Simulation summary

## (110) NaAgO surface (#139)
the study of adsorption in HSE06+D4 (starting from r²SCAN's structures) results
CO adsorption energy (HSE06+D4): -1.09 eV